Formula, Symmetry, Method, Unit cell volume [Å³], Number of atoms in the cell
Tl2Ga2SeS3, C2/c, DFT-r2SCAN, 1668, 64